DFT results

* Cs3AgO (space group No. 194), element: Ag: r2SCAN, harmonic root-mean-square displacement of Ag along one axis at 298 K by r2SCAN 0.272 Å